First-principles data

Q: What does r2SCAN meta-GGA give for La₂IrGe₂ (lanthanum iridium germanide) in #12?
A: The average volume of lanthanum atoms by Bader partitioning is 23.0 Å3, the average volume of iridium atoms by Bader partitioning is 26.7 Å3 and the average volume of germanium atoms by Bader partitioning is 24.4 Å3.

Q: What does r²SCAN+rVV10 give for the Ba-Ru-Ag compound Ba₈RuAg₂ in #12?
A: The average volume of barium atoms by Bader partitioning is 50.3 Å3, the average volume of ruthenium atoms by Bader partitioning is 40.6 Å3 and the average volume of silver atoms by Bader partitioning is 44.6 Å3.

Task: estimate the r2SCAN meta-GGA result for K₃Na₂TiF₉ (potassium sodium titanium fluoride) in #164.
Answer: average volume of potassium atoms by Bader partitioning 20.1 Å3, average volume of sodium atoms by Bader partitioning 7.6 Å3, average volume of titanium atoms by Bader partitioning 6.4 Å3 and average volume of fluorine atoms by Bader partitioning 16.2 Å3

Q: What does r2SCAN meta-GGA give for YIn(AsO4)2 in I-4m2?
A: The average volume of yttrium atoms by Bader partitioning is 11.6 Å3, the average volume of indium atoms by Bader partitioning is 11.2 Å3, the average volume of arsenic atoms by Bader partitioning is 7.7 Å3 and the average volume of oxygen atoms by Bader partitioning is 14.2 Å3.